## YLuZn17 in R3m
PET-OMat-S (machine-learned potential) results
cell volume V (hexagonal axes): 911.4 Å³
number of atoms in the cell: 57

## CoSe in P6_3/mmc
MACE-MPA-0 (machine-learned potential) results
cell volume V (4 atoms): 60.04 Å³